Calculated properties

crystal	space group	functional	remark	result
chalcopyrite-type zinc germanium phosphide	-	PET-MAD-S 1.6 (machine-learned potential)	-	unit cell volume (Z = 4) 319.8 Å³
monoclinic AuAgS4 (gold silver sulfide)	P2/c	PBEsol	doubtful: it relaxed to a cell whose proportions differ from the given one's by over 8%	cell volume V (12 atoms) 236.8 Å³
Nb2MoO7	C2/c	r²SCAN+rVV10	-	cell volume V (40 atoms) 468.8 Å³
orthorhombic Al2VO4 (aluminum vanadium oxide)	Pbcm	r²SCAN+U	-	cell volume (Z = 8) 536.5 Å³; volume per atom 9.580 Å³